Simulation summary

ZrCuSn₂ [#129] / r2SCAN meta-GGA / lattice vibrational entropy at 50 K 20.4 J/(mol K) / lattice vibrational entropy at 100 K 59.6 J/(mol K) / lattice vibrational entropy at 200 K 118.0 J/(mol K) / lattice vibrational entropy at 298 K 155.6 J/(mol K) / lattice vibrational entropy at 600 K 224.0 J/(mol K) / lattice vibrational entropy at 1000 K 274.8 J/(mol K)
HfNiGe [#62] / PET-OMAD-S (machine-learned potential) / lowest zone-center optical phonon frequency (negative if imaginary) 81.10 1/cm / direction-averaged CLTE at room temperature 8.864 ppm/K / Grüneisen parameter at room temperature 1.620 / heat capacity at room temperature under constant pressure 71.31 J/(mol K) / S(298.15 K) 98.49 J/(mol K)
amorphous Bi₀.₂₁Si₀.₁Te₀.₆₉O₁.₉ / r²SCAN+rVV10 (remark: a learned potential made the glass) / phonon entropy S_ph (T = 300 K) 2.95 k_B per atom / phonon zero-point energy 62.9 meV atom⁻¹
Pt2AgAu9 [P4/mmm] / r2SCAN meta-GGA / hull distance 20 meV atom⁻¹ / cohesive energy 3.75 eV atom⁻¹ / DOS(E_F) 0.36 per eV per atom / Sommerfeld parameter γ from the bare DOS at E_F 10.3 mJ/(mol K²) / mass density 18.39 g/cc / heat of formation with spin-orbit effects included 0.000 eV atom⁻¹
SrAu₂Al₂ [#129] / r2SCAN meta-GGA / hull distance 8 meV atom⁻¹ / cohesive energy 3.86 eV atom⁻¹ / DOS(E_F) 0.45 per eV per atom / Sommerfeld parameter γ from the bare DOS at E_F 5.25 mJ/(mol K²) / mass density 8.38 g/cc / heat of formation with spin-orbit effects included -0.720 eV atom⁻¹
CsBaP [Pnma], element: Ba / r²SCAN, harmonic, at constant volume / lattice specific heat at 298 K in the harmonic approximation (r2SCAN) 72.9 J/(mol K)
Sr₂LaAu₆ [#191] / r2SCAN meta-GGA / hull distance 14 meV atom⁻¹ / cohesive energy 3.93 eV atom⁻¹ / DOS(E_F) 0.47 per eV per atom / Sommerfeld parameter γ from the bare DOS at E_F 9.99 mJ/(mol K²) / mass density 11.05 g/cc / heat of formation with spin-orbit effects included -0.807 eV atom⁻¹
trititanium aluminide (Ti3Al) [#59] / PET-OMAD-S (machine-learned potential) / lowest zone-center optical phonon frequency (negative if imaginary) 113.7 1/cm / direction-averaged CLTE at room temperature 8.699 ppm/K / Grüneisen parameter at room temperature 1.254 / heat capacity at room temperature under constant pressure 91.32 J/(mol K) / S(298.15 K) 103.96 J/(mol K); vs experiment: Ti3Al (P63/mmc): linear thermal expansion coefficient 12 10⁻⁶/K (296 to 1273 K)